Simulation summary

Crystal & Symmetry & Case & Theory & Result \\
\hline
trigonal Zr2TiSe3Te3 & #156 & under 4.5 GPa & r2SCAN+rVV10 & density of states N(E) averaged over approximately E_F ± 0.2 eV 0.275 states/eV per atom \\
rhombohedral AgIrS2 & #166 & - & r²SCAN & ΔH_f -0.40 eV atom⁻¹ \\
SrPo(BO3)2 & R-3 & - & r²SCAN & distance to the convex hull 20 meV atom⁻¹; atomisation energy per atom 5.69 eV atom⁻¹; density 5.21 g/cc; SOC-corrected formation energy -2.279 eV atom⁻¹ \\
orthorhombic Mg2Pd8Sb & #71 & - & r²SCAN & Fermi-level density of states 0.32 per eV per atom \\